Simulation summary

Formula, Symmetry, Method, Result
Zn3V2O8, R-3m, GGA-PBEsol, "cell volume (hexagonal axes, Z = 3) 428.2 Å³"
CaNi2Ga2, "P4/nmm, tetragonal", GGA-PBEsol, unit cell volume 161.7 Å³; number of atoms in the cell 10
AlB2-type scandium diboride, -, GGA-PBE, cell volume (3 atoms) 30.20 Å³; volume per atom 10.07 Å³
Ti5Ge3, P63/mcm, vdW-DF2, cell volume (Z = 2) 274.6 Å³
La2PtPd, "Pmc21, orthorhombic", PET-OMat-S (machine-learned potential), volume of the unit cell 204.2 Å³; number of formula units Z 2; volume per atom 25.53 Å³
Cs4Zn2SnSi, "Amm2, orthorhombic", r²SCAN, volume of the unit cell 656.5 Å³; number of formula units Z 2
Hf2N, R-3m, r²SCAN, "unit cell volume (hexagonal axes, Z = 3) 139.4 Å³"
Al2Ga2PSb3, "Amm2, orthorhombic", PET-MAD-S 1.6 (machine-learned potential), volume of the unit cell 429.4 Å³; number of atoms in the cell 16
orthorhombic samarium monoaluminate, -, HSE, conventional cell volume (20 atoms) 208.4 Å³; volume per atom 10.42 Å³
Mg4GaNbO8, F-43m, GGA-PBEsol, volume of the conventional unit cell (Z = 4) 597.6 Å³
NbZn2Sn, "P4/mmm, tetragonal", PET-MAD-S 1.6 (machine-learned potential), volume of the unit cell (Z = 1) 68.24 Å³
Pb2ZnF6, "P-3m1, trigonal", HSE, unit cell volume 122.2 Å³; number of formula units Z 1
L11 PtCu, -, MEAM (force field), unit cell volume (hexagonal axes) 82.90 Å³; number of formula units Z 3
In2Mg, "I4/mcm, tetragonal", HSE, unit cell volume (Z = 4) 303.3 Å³; volume per atom 25.28 Å³
HfTi2N3Cl3, Aea2, r²SCAN+rVV10, unit-cell volume 2707 Å³; number of formula units Z 16; volume per atom 18.80 Å³
In4NP2Sb, "P-4m2, tetragonal", PET-OMAD-S (machine-learned potential), unit cell volume 195.1 Å³; number of atoms in the cell 8; volume per atom 24.39 Å³